{"formula": "ScTe", "sg": "P63/mmc, hexagonal", "xc": "r2SCAN", "compliances at 0 K (S11 + S12) [1/TPa]": 11.9, "compliances at 0 K (S13) [1/TPa]": -6.31, "compliances at 0 K (S33) [1/TPa]": 16.5}
{"formula": "Au3Cu2Pd3", "sg": "Immm, orthorhombic", "xc": "r2SCAN", "mean Bader charge (Pd) [e]": -0.02, "mean Bader charge (Cu) [e]": 0.34, "mean Bader charge (Au) [e]": -0.20}
{"formula": "amorphous Sr37Al33Si30 oxide", "xc": "r2SCAN+rVV10", "remark": "a learned potential made the glass; this method failed its lab check; its conductivities tend to be low", "Allen-Feldman thermal conductivity (600 K) [W/(m K)]": 0.781}
{"formula": "Nb2Ti5O14", "sg": "Cmmm, orthorhombic", "xc": "HSE06", "computed gap of one spin [eV]": 1.14}
{"formula": "SrZn(OH)4·H2O", "sg": "P-1, triclinic", "xc": "r2SCAN", "gap slope with pressure [meV/GPa]": 46.8, "computed gap slope with log volume [eV]": -1.72, "computed least direct gap slope with log volume [eV]": -1.62, "hydrostatic bulk modulus [GPa]": 36.7}
{"formula": "crystalline TaVN2 on amorphous HfO2", "xc": "r2SCAN", "remark": "a learned potential made the glass", "work function of the parted electrode [eV]": 2.979, "unrelaxed work of separation [J/m²]": 2.445}
{"formula": "alpha-quartz SiO2", "case": "(0001) facet, O-terminated, with Si beneath", "xc": "r2SCAN", "filled surface states above valence top [eV]": 1.78, "empty surface states below conduction bottom [eV]": 0.23, "tensile surface stress averaged over directions [N/m]": 0.3}
{"formula": "Co2P2O7", "sg": "P21/c, monoclinic", "case": "calculated at 300 K", "xc": "r2SCAN+U", "median speed (heat carriers) [km/s]": 3.0}
{"formula": "BeZnSe2", "sg": "Pna21, orthorhombic", "case": "(010) facet, Se-terminated, with ZnBe, pattern: 2 of 2 that end so beneath", "xc": "r2SCAN", "tensile surface stress averaged over directions [N/m]": 0.2}
{"formula": "BiAu2Mg3", "sg": "P4/mmm, tetragonal", "xc": "r2SCAN", "remark": "metallic, and in good metals electrons carry most of the heat", "bulk over shear modulus": 5.46, "longitudinal sound speed [km/s]": 3.02, "transverse sound speed [km/s]": 1.16, "mean sound speed [km/s]": 1.31, "Debye temperature [K]": 143, "minimum lattice thermal conductivity [W/(m K)]": 0.40}
{"formula": "CoSr2Ge2O7", "sg": "P-421m, tetragonal", "xc": "r2SCAN+U and HSE06", "static dielectric constant": 9.1}
{"formula": "MgScY2C", "sg": "P4/mmm, tetragonal", "xc": "r2SCAN", "remark": "metallic, and in good metals electrons carry most of the heat", "bulk over shear modulus": 1.45, "longitudinal sound speed [km/s]": 6.17, "transverse sound speed [km/s]": 3.70, "mean sound speed [km/s]": 4.09, "Debye temperature [K]": 428, "minimum lattice thermal conductivity [W/(m K)]": 0.93}
{"formula": "LaAgF4", "sg": "P4/mmm, tetragonal", "xc": "rMS-RPBEl", "volume [Å³ per atom]": 16.9}
{"formula": "WYB4", "sg": "Pbam, orthorhombic", "xc": "r2SCAN", "thermal expansion at 300 K (a) [ppm/K]": 5.3, "thermal expansion at 300 K (b) [ppm/K]": 5.4, "thermal expansion at 300 K (c) [ppm/K]": 4.7}
{"formula": "La3CO2", "sg": "P-3m1, trigonal", "xc": "r2SCAN", "formation energy [eV per atom]": -2.13}
{"formula": "Sc6CuTe2", "sg": "P-62m", "xc": "r2SCAN", "formation energy [eV per atom]": -0.69}
{"formula": "Al2IrMn", "sg": "P4/mmm, tetragonal", "case": "(101) facet", "xc": "r2SCAN", "work function [eV]": 4.09}
{"formula": "LuSeO3F", "sg": "P21/m, monoclinic", "xc": "r2SCAN", "energy above hull [meV/atom]": 2, "cohesive energy [eV/atom]": 5.25, "density [g/cm³]": 5.56}
{"formula": "Ni3FeGe", "sg": "C2/c, monoclinic", "xc": "r2SCAN", "formation energy [eV per atom]": -0.16}
{"formula": "ScSb3Se4Te2", "case": "2D sheet, uniaxial strain εyy = +1%, y in-plane and ⊥ shortest lattice vector", "xc": "LDA", "remark": "doubtful", "electron affinity [eV]": 5.00}
{"formula": "GeVO4", "sg": "I-4, tetragonal", "xc": "HSE06", "computed least direct gap [eV]": 2.88}
{"formula": "CaOHCl", "sg": "P3m1, trigonal", "xc": "r2SCAN+rVV10", "electron mass (in the ab plane) [m_e]": 0.44, "electron mass (along c) [m_e]": 0.43}
{"formula": "AgCuPO4", "sg": "I-4", "xc": "r2SCAN shifted to the HSE06 gap", "computed onset above band gap [eV]": 0.03, "onset of direct absorption at 10 per μm [eV]": 2.79, "direct absorption at 589 nm [per μm]": 0.00, "efficiency of an ideal solar cell 0.5 μm thick by direct absorption [%]": 8.2}
{"formula": "Mg3AlSb3", "sg": "Pnma", "xc": "HSE06", "computed least direct gap [eV]": 0.33, "computed band gap with spin-orbit coupling [eV]": 0.19, "computed least direct gap with spin-orbit coupling [eV]": 0.30}
{"formula": "Ga2AgAu7Sb2", "sg": "I4/mmm, tetragonal", "case": "neutral Au vacancy defect (Vac_Au) (6-fold site), supercell size: 24 atoms, reference: pure elements", "xc": "HSE06", "remark": "doubtful: it includes the strain energy of another functional's geometry", "formation energy [eV]": 0.92}
{"formula": "Al2Mo3Si4", "sg": "C2, monoclinic", "xc": "r2SCAN", "volume [Å³ per atom]": 13.9}
{"formula": "WOF4", "sg": "I4", "case": "Ta on W's site", "xc": "r2SCAN+rVV10 with HSE06 band edges", "remark": "further charges may be stable", "emission width at 300 K (electron capture at charge 0) [eV]": 0.83}
{"formula": "CsK3AuCl3", "sg": "Pm-3m", "case": "+3% biaxial strain in the (111) plane", "xc": "PBEsol", "remark": "without LO-TO splitting", "highest zone-center phonon frequency [cm⁻¹]": 148}
{"formula": "CmS2", "sg": "P21/c", "xc": "r2SCAN", "mean Bader charge (Cm) [e]": 1.86, "mean Bader charge (S) [e]": -0.93}
{"formula": "C10H16Li4N2O10", "sg": "P-1, triclinic", "case": "electron carriers", "xc": "HSE06+SOC", "remark": "The electrons are so heavy that they may hop rather than move in bands, which the calculation assumes", "Seebeck coefficient at 600 K (doping 1e+18 per cm³) [μV/K]": -769, "Seebeck coefficient at 600 K (doping 1e+19 per cm³) [μV/K]": -571, "Seebeck coefficient at 600 K (doping 1e+20 per cm³) [μV/K]": -371, "Seebeck coefficient at 600 K (doping 1e+21 per cm³) [μV/K]": -163}
{"formula": "InTl3Sb2Te2Se4", "sg": "P-3m1, trigonal", "xc": "r2SCAN", "bulk modulus [GPa]": 39}
{"formula": "Ir2CuO5", "sg": "P2/m, monoclinic", "xc": "r2SCAN", "largest atomic moment [μB]": 0.50, "magnetisation [T]": 0.00, "size of the spin polarisation at Fermi level [%]": 0.00}